ClCs4F2H in No. 10 by HSE06 → computed lowest direct bandgap 4.48 eV, computed SOC-corrected band gap 4.37 eV
intermetallic NiCuSn2 in No. 51 by r²SCAN → electronic density of states at the Fermi level N(EF) 0.43 per eV per atom
AuCd-type NbPt, [010]–[001] shear strain: +1.8% by PBEsol → softest optical mode frequency at q = 0 (negative if unstable) 90.64 cm^-1
intermetallic Sr2CaPd4Sn3 in No. 115 by r²SCAN → electric field gradient Vzz at Sr 1.64 ×10²¹ V/m², EFG asymmetry parameter η at the Sr site 0.59, magnitude of CQ(Sr) 12.1 MHz, highest nuclear quadrupole resonance frequency of strontium 1.96 MHz, electric field gradient Vzz at Ca 3.43 ×10²¹ V/m², EFG asymmetry parameter η at the Ca site 0.00